Computed values

| compound | symmetry | functional | result |
|---|---|---|---|
| Bi5InSr2 | Cmmm, #65 | PBEsol | cell volume 486.8 Å³; number of atoms in the cell 16 |
| rosiaite-type PbSb2O6 | - | PET-OMAD-S (machine-learned potential) | cell volume 132.7 Å³; number of atoms in the cell 9; volume per atom 14.74 Å³ |
| Lu3SmO6 | Ia-3, #206 | r2SCAN | cell volume 1158 Å³; number of formula units Z 8 |
| NbZrPb2O6 | P4mm, #99 | PBEsol | cell volume (10 atoms) 139.6 Å³ |
| Ni2Y2Te | P-6m2, #187 | SevenNet-0 (machine-learned potential) | cell volume (Z = 1) 112.1 Å³ |
| Sr2TiFeO6 | P4/mmm | PET-OMat-S (machine-learned potential) | cell volume (Z = 1) 121.1 Å³ |
| ZnBiP | I212121 | MACE-MPA-0 (machine-learned potential) | cell volume 298.5 Å³; number of atoms in the cell 12; volume per atom 24.87 Å³ |
| TiSb2O6 | R3, #146 | r2SCAN+rVV10 | cell volume (hexagonal axes) 361.3 Å³; number of atoms in the cell 27; volume per atom 13.38 Å³ |